According to r2SCAN meta-GGA, Co2NaGe2 (space group #139) has a cell volume (Z = 2) of 154.4 Å³. At the r2SCAN meta-GGA level, cadmium zirconate (CdZrO$_{3}$) (space group Pnma) shows a unit-cell volume of 254.0 Å³ and a number of formula units Z of 4. At the GGA-PBEsol level, LaPd$_{2}$Ga$_{3}$ (space group P6/mmm) shows a cell volume of 107.5 Å³ and a number of atoms in the cell of 6. At the r²SCAN+rVV10 level, Li$_{2}$TeS$_{3}$ (space group P2$_{1}$/c) shows a unit-cell volume (24 atoms) of 481.9 Å³ and a volume per atom of 20.08 Å³. At the r2SCAN meta-GGA level, MnFe$_{5}$Si$_{4}$ (space group C2/m) shows a cell volume (20 atoms) of 207.6 Å³. According to HSE06 hybrid DFT, MgCu$_{2}$In$_{2}$S$_{5}$ (space group Cm) has a cell volume V (20 atoms) of 436.0 Å³. According to r2SCAN meta-GGA, MgCaAuAg (space group F$\bar{4}$3m) has a cell volume V (Z = 4) of 336.8 Å³. According to DFT-LDA, PbZnI$_{4}$ (space group R$\bar{3}$m) has a unit cell volume (hexagonal axes, 18 atoms) of 616.7 Å³. At the r2SCAN meta-GGA level, La$_{3}$TaS$_{7}$ (space group P6$_{3}$) shows a cell volume V (Z = 2) of 557.3 Å³ and a volume per atom of 25.33 Å³. At the GGA-PBEsol level, Hf$_{3}$ZrC$_{2}$ (space group R$\bar{3}$m) shows a unit-cell volume (hexagonal axes) of 582.5 Å³, a number of formula units Z of 6 and a volume per atom of 16.18 Å³. According to rev-vdW-DF2, Cs2TaSBr5 (space group I4mm) has a volume of the unit cell (Z = 2) of 612.9 Å³ and a volume per atom of 34.05 Å³. At the r2SCAN meta-GGA level, BaAu$_{2}$GaSi (space group P4/nmm) shows a volume of the unit cell of 219.1 Å³, a number of formula units Z of 2 and a volume per atom of 21.91 Å³. According to GGA-PBEsol, Al$_{2}$Ge$_{2}$Te$_{7}$ (space group C2/m) has a unit cell volume (Z = 2) of 646.6 Å³. At the GGA-PBEsol level, ScAlN$_{2}$ (space group P4/nmm) shows a unit-cell volume (8 atoms) of 78.98 Å³. According to MACE-MPA-0 (machine-learned potential), TiPt$_{2}$Al$_{3}$ (space group P$\bar{3}$m1) has a volume of the unit cell of 93.65 Å³, a number of formula units Z of 1 and a volume per atom of 15.61 Å³. According to PET-MAD-S 1.6 (machine-learned potential), SrRuRhSi$_{2}$ (space group I$\bar{4}$m2) has a unit cell volume of 181.9 Å³ and a number of atoms in the cell of 10. At the r2SCAN meta-GGA level, MgSc2SnN4 (space group I-42m) shows a volume of the unit cell (16 atoms) of 228.0 Å³. According to r2SCAN meta-GGA, TbMgNi (space group Cmcm) has a unit-cell volume (Z = 4) of 253.8 Å³. According to r2SCAN meta-GGA, In$_{2}$P$_{2}$O$_{7}$ (space group P2$_{1}$/c) has a unit cell volume of 645.9 Å³, a number of formula units Z of 4 and a volume per atom of 14.68 Å³. At the r2SCAN meta-GGA level, Zr2O3 (space group P-4m2) shows a unit cell volume of 56.30 Å³, a number of atoms in the cell of 5 and a volume per atom of 11.26 Å³. According to r2SCAN meta-GGA, NiAs-type nickel bismuthide (space group P6$_{3}$/mmc) has a unit cell volume of 76.91 Å³, a number of atoms in the cell of 4 and a volume per atom of 19.23 Å³. According to r2SCAN meta-GGA, La$_{2}$Lu$_{3}$Pb$_{3}$ (space group P6$_{3}$/mcm) has a conventional cell volume of 492.2 Å³ and a number of atoms in the cell of 16. According to r2SCAN meta-GGA, CoCrAs$_{2}$S$_{2}$ (space group P2$_{1}$) has a volume of the conventional unit cell of 191.0 Å³ and a number of atoms in the cell of 12. At the r2SCAN meta-GGA level, MoNiIrSi$_{2}$ (space group P2$_{1}$/m) shows a cell volume V (80 atoms) of 1065 Å³ and a volume per atom of 13.31 Å³. According to rev-vdW-DF2, PtNiO$_{4}$ (space group C2/m) has a unit cell volume of 132.0 Å³ and a number of formula units Z of 2. According to GGA-PBEsol, Cs$_{2}$Sr$_{2}$PBi (space group P4mm) has a cell volume V (6 atoms) of 255.9 Å³. According to rigid-ion Morse (force field), fluorite-type germanium dioxide has a volume of the conventional unit cell (Z = 4) of 107.3 Å³ and a volume per atom of 8.943 Å³. According to r2SCAN meta-GGA, CuInSnO4 (space group Imma) has a unit cell volume of 365.0 Å³ and a number of formula units Z of 4. According to r2SCAN meta-GGA, La$_{5}$Ir$_{2}$Ge (space group I4/mcm) has a unit-cell volume (32 atoms) of 883.5 Å³ and a volume per atom of 27.61 Å³. At the r2SCAN meta-GGA level, AcNiGe$_{3}$ (space group I4mm) shows a cell volume (10 atoms) of 197.3 Å³ and a volume per atom of 19.73 Å³. According to r2SCAN meta-GGA, LaNiP$_{2}$ (space group Pnma) has a cell volume V of 298.6 Å³ and a number of atoms in the cell of 16. At the PET-OMat-S (machine-learned potential) level, CsRbNbCl$_{4}$Br$_{2}$ (space group I$\bar{4}$m2) shows a unit cell volume of 613.9 Å³, a number of atoms in the cell of 18 and a volume per atom of 34.10 Å³.